crystal & symmetry & case & theory & remark & result & lab value \\
\hline
MnP-type platinum monogermanide & #62 & - & TPSS & - & near-Fermi-level density of states (DOS, window half-width ≈ 0.2 eV) 0.259 states/eV per atom & - \\
MnCo$_{3}$ & #123 & - & PBEsol & doubtful & near-Fermi-level density of states (DOS, window half-width ≈ 0.2 eV) 1.111 states/eV per atom & - \\
TiNbMo$_{2}$ & #225 & - & PBEsol & doubtful & near-Fermi-level density of states (DOS, window half-width ≈ 0.2 eV) 1.091 states/eV per atom & - \\
TiHf2C2N & P3m1 & - & revPBE & - & near-Fermi-level density of states (DOS, window half-width ≈ 0.2 eV) 0.216 states/eV per atom & - \\
NbMoHfC & P-6m2 & - & r²SCAN & - & near-Fermi-level density of states (DOS, window half-width ≈ 0.2 eV) 0.739 states/eV per atom & - \\
PbHg$_{2}$ & #191 & in the NaHg$_{2}$ lattice & WC & - & near-Fermi-level density of states (DOS, window half-width ≈ 0.2 eV) 0.356 states/eV per atom; average v$_{F}$ 10.55 10⁵ m/s & - \\
Mo$_{3}$Ni & #221 & - & r²SCAN & - & near-Fermi-level density of states (DOS, window half-width ≈ 0.2 eV) 0.786 states/eV per atom; average v$_{F}$ 5.460 10⁵ m/s; G$_{VRH}$ 77.57 GPa; VRH Young's modulus 211.3 GPa; single-crystal elastic constant C11 297.2 GPa; single-crystal elastic constant C12 233.9 GPa & - \\
TaSTe & - & two-dimensional (2D) nanosheet, parallel bilayer, S-on-Ta stacking & PBEsol & - & near-Fermi-level density of states (DOS, window half-width ≈ 0.2 eV) 0.753 states/eV per atom & - \\
HfMo$_{2}$ & #227 & - & PW91 & - & near-Fermi-level density of states (DOS, window half-width ≈ 0.2 eV) 0.541 states/eV per atom & - \\
L10 PtZn & P4/mmm & - & PBE & - & near-Fermi-level density of states (DOS, window half-width ≈ 0.2 eV) 0.223 states/eV per atom; average v$_{F}$ 10.80 10⁵ m/s; G$_{VRH}$ 63.71 GPa; VRH Young's modulus 170.4 GPa; single-crystal elastic constant C11 286.7 GPa; single-crystal elastic constant C12 98.11 GPa & - \\
ScRu & #221 & in the TiRu lattice & PBEsol & - & near-Fermi-level density of states (DOS, window half-width ≈ 0.2 eV) 0.713 states/eV per atom; average v$_{F}$ 6.208 10⁵ m/s; G$_{VRH}$ 85.09 GPa; VRH Young's modulus 228.9 GPa; single-crystal elastic constant C11 386.5 GPa; single-crystal elastic constant C12 176.4 GPa & unstrained ScRu (B2, Pm-3m): Young's modulus 155 GPa \\
TiSnS2Se2 & C2/m & sheet, 2 layers & LDA & - & near-Fermi-level density of states (DOS, window half-width ≈ 0.2 eV) 0.247 states/eV per atom & - \\